Computed values

| formula | space group | theory | result |
|---|---|---|---|
| Hf1 Mo2 Te8 W1 | C2, monoclinic | LDA | volume of the unit cell (24 atoms) 597.5 Å³ |
| Ir | - | LDA | volume of the unit cell (4 atoms) 55.05 Å³ |
| S3 Sb4 Se3 | Pmc21, orthorhombic | r2SCAN+rVV10 | volume of the unit cell 518.2 Å³; number of formula units Z 2 |
| Fe1 Lu4 Zn3 | P4/mmm, tetragonal | r2SCAN+rVV10 | volume of the unit cell (8 atoms) 155.4 Å³ |
| α-cristobalite SiO2 | P41212, tetragonal | non-SCC DFTB (tight binding) | volume of the unit cell 162.2 Å³; number of formula units Z 4 |
| D022 NbGa3 | - | r2SCAN | volume of the unit cell (8 atoms) 125.4 Å³; volume per atom 15.67 Å³ |
| F6 Fe1 Mn1 | P2/c, monoclinic | r2SCAN+U | volume of the unit cell (Z = 2) 201.1 Å³; volume per atom 12.57 Å³ |
| Hf3N4 | Fd-3m | PBE | volume of the unit cell 744.8 Å³; number of formula units Z 8 |